Simulation summary

| formula | space group | functional | remark | result |
|---|---|---|---|---|
| Ir<sub>7</sub>Fe<sub>2</sub> | P-31m | DFT-HSE06 | not the ground state; doubtful | volume of the unit cell (Z = 1) 125.0 Å³ |
| BaNi2(AsO4)2 | R-3 | r2SCAN+U | - | unit-cell volume (hexagonal axes) 504.7 Å³; number of atoms in the cell 39 |
| Co<sub>2</sub>PtPdNi<sub>8</sub> | Pm | EAM (force field) | - | unit-cell volume (12 atoms) 138.0 Å³ |
| La<sub>3</sub>Zn<sub>2</sub>Ge | Cmmm | PET-OMat-S (machine-learned potential) | - | unit cell volume (12 atoms) 319.7 Å³ |
| AgCSe<sub>3</sub> | R-3c | MACE-MPA-0 (machine-learned potential) | doubtful: it relaxed to a cell whose proportions differ from the given one's by over 8% | unit cell volume (hexagonal axes) 699.6 Å³; number of formula units Z 6 |
| HgZnS<sub>2</sub> | Cm | DFT-HSE06 | - | unit cell volume (16 atoms) 363.7 Å³; volume per atom 22.73 Å³ |
| Pt5Au3 | R-3m | BEEF-vdW | - | unit cell volume (hexagonal axes, 24 atoms) 403.6 Å³; volume per atom 16.82 Å³ |
| ScAl<sub>3</sub>N<sub>4</sub> | Cm | DFT-r2SCAN | - | cell volume 181.6 Å³; number of formula units Z 2; volume per atom 11.35 Å³ |